First-principles data

At the DFT (r2SCAN) level, CdZn4Se4Te (C2) shows a cell volume V (20 atoms) of 499.3 Å³.